According to r2SCAN+U, NiAgF3 [#63] has a splitting between the top valence band and the next same-spin band of 0.00 eV. According to r2SCAN, Pd3CuF9 [#9] has a splitting between the top valence band and the next same-spin band of 0.00 eV. According to r2SCAN+U+rVV10, CoHgKCl5 [#15] has a splitting between the top valence band and the next same-spin band of 0.06 eV. According to r2SCAN+rVV10, CsGdSe2 [R-3m] has a splitting between the top valence band and the next same-spin band of 0.00 eV. At the r2SCAN+U level, Ni2Tl2TeO6 [#12] shows a splitting between the top valence band and the next same-spin band of 0.22 eV. At the r2SCAN level, CrLa4OSe6 [#31] shows a splitting between the top valence band and the next same-spin band of 0.05 eV. At the r2SCAN level, AgLi2SiF8 [#65] shows a splitting between the top valence band and the next same-spin band of 0.37 eV. At the r2SCAN level, NpCrGa2O8 [#65] shows a splitting between the top valence band and the next same-spin band of 0.28 eV.